Calculated properties

Calculations on perovskite ZnKF3 with HSE06 yield a unit cell volume (5 atoms) of 67.88 Å³ and a volume per atom of 13.58 Å³. Calculations on ScNb2Mn3 (P4/mmm) with MACE-MPA-0 (machine-learned potential) yield a unit cell volume (6 atoms) of 89.80 Å³. With r2SCAN, we obtain for ordered Ga0.2Al0.8P0.8As0.2 (R3m) a unit cell volume (hexagonal axes) of 628.4 Å³ and a number of atoms in the cell of 30. With r2SCAN, we obtain for Ga3Ru (P42/mnm) a unit cell volume of 280.8 Å³ and a number of formula units Z of 4. With r2SCAN, we obtain for Mg5O3 (P4/nmm) a unit cell volume of 993.6 Å³ and a number of atoms in the cell of 80. Calculations on ordered Zr0.5Ti0.5C (R-3m) with LDA yield a unit cell volume (hexagonal axes, 12 atoms) of 133.2 Å³. With PBE, we obtain for InAl3Mg10 (Cm) a unit cell volume of 614.7 Å³, a number of formula units Z of 2 and a volume per atom of 21.95 Å³. With r2SCAN+U, we obtain for NiCu2SiO5 (C2/m) a unit cell volume (36 atoms) of 405.7 Å³ and a volume per atom of 11.27 Å³.